Calculated properties

rock-salt VC (Fm-3m) | PBE | unit-cell volume (Z = 4): 71.76 Å³ | volume per atom: 8.970 Å³
NbS2F2 (P-1) | r2SCAN+D3(BJ) | cell volume (10 atoms): 165.8 Å³
MgFeF5 (C2/c) | PBE+U | volume of the conventional unit cell (Z = 4): 357.0 Å³
lead(II) zirconate (P4mm) | PET-MAD-S 1.6 (machine-learned potential) | unit-cell volume (Z = 1): 72.98 Å³
Se3TlYZn (Cmcm) | r2SCAN+rVV10 | volume of the conventional unit cell (24 atoms): 636.2 Å³ | volume per atom: 26.51 Å³
MgCl2 (P42/mnm) | MACE-MPA-0 (machine-learned potential) | cell volume (6 atoms): 135.0 Å³ | volume per atom: 22.50 Å³
C9H12CuN4O6 (P-1) | r2SCAN+rVV10 | unit cell volume (Z = 2): 599.0 Å³
H2O6P2Zr (P-3) | optPBE-vdW | cell volume (Z = 1): 142.8 Å³ | volume per atom: 12.98 Å³
MgHf3Zn2Al18 (Pmm2) | r²SCAN | volume of the conventional unit cell: 394.6 Å³ | number of atoms in the cell: 24
I2Tl (P-1) | r2SCAN+rVV10 | cell volume: 497.3 Å³ | number of formula units Z: 4
CoGe4Ir3La4 (I-42m) | HSE06 | unit cell volume: 528.2 Å³ | number of formula units Z: 2
NbTa4 (I4/m) | PET-OMat-S (machine-learned potential) | volume of the unit cell: 182.6 Å³ | number of formula units Z: 2
A15 trichromium silicide | optB88-vdW | unit-cell volume: 91.46 Å³ | number of formula units Z: 2
C3Hf6O2 (C2/m) | HSE06 | unit cell volume (Z = 2): 289.9 Å³
AgH4Li3Pd2 (Amm2) | PET-MAD-S 1.6 (machine-learned potential) | volume of the conventional unit cell (20 atoms): 205.5 Å³
VTiCN (R3m) | PET-OMat-S (machine-learned potential) | volume of the unit cell (hexagonal axes): 112.8 Å³ | number of atoms in the cell: 12
O6Se2Si (P21/c) | PBE | unit-cell volume: 230.9 Å³ | number of formula units Z: 2
CoFePdPt (Pmmm) | PBEsol | unit cell volume (Z = 1): 52.15 Å³
MgNa2S4Sn (I-4) | HSE06 (remark: doubtful: it relaxed to a cell whose proportions differ from the given one's by over 8%) | unit cell volume: 416.4 Å³ | number of formula units Z: 2 | volume per atom: 26.02 Å³
MgNSSc (P4/mmm) | LAK | unit cell volume: 58.33 Å³ | number of atoms in the cell: 4 | volume per atom: 14.58 Å³
TiSi5C6 (P3m1) | r²SCAN | unit-cell volume: 129.4 Å³ | number of formula units Z: 1
SrNi5Sn3 (Cmcm) | r²SCAN | volume of the conventional unit cell (36 atoms): 643.3 Å³
Sc3Hf5Sb4 (Amm2) | r2SCAN+rVV10 | conventional cell volume (Z = 2): 561.1 Å³
ε-silver vanadium oxide | r²SCAN | unit cell volume: 418.5 Å³ | number of atoms in the cell: 34
GeThV (P4/nmm) | r²SCAN | unit-cell volume (6 atoms): 129.4 Å³ | volume per atom: 21.56 Å³
hcp lutecium | rev-vdW-DF2 | unit-cell volume (2 atoms): 56.00 Å³
B7NSb6 (I-4m2) | r²SCAN | unit cell volume: 457.5 Å³ | number of atoms in the cell: 28 | volume per atom: 16.34 Å³
Si2Ta2V (P4/mbm) | PET-OMat-S (machine-learned potential) | unit cell volume: 150.3 Å³ | number of formula units Z: 2 | volume per atom: 15.03 Å³
CaLiAuAl (Cmc21) | r²SCAN | unit cell volume: 339.9 Å³ | number of formula units Z: 4 | volume per atom: 21.24 Å³
InSSb (Pnma) | r2SCAN+rVV10 | unit-cell volume (Z = 4): 340.1 Å³
AlGaP3Sb (P3m1) | PET-OMat-S (machine-learned potential) | unit-cell volume: 144.0 Å³ | number of formula units Z: 1 | volume per atom: 24.00 Å³
Cs2SiI6 (Fm-3m) | r²SCAN | cell volume V (Z = 4): 1557 Å³ | volume per atom: 43.26 Å³